DFT results

formula & space group & theory & result \\
\hline
rhombohedral TlPbBiMg$_{3}$In$_{2}$O$_{12}$ & R3, #146 & r²SCAN & energy of formation -1.76 eV per atom \\
monoclinic CsSr(N$_{3}$)$_{3}$ & C2/c, #15 & r²SCAN & electrons per atom (filled shells, Cs 5p) 6.0; band centre from the valence band top (filled shells, Cs 5p) -7.16 eV; electrons per atom (filled shells, N 2p) 3.3; band centre from the valence band top (filled shells, N 2p) -4.19 eV \\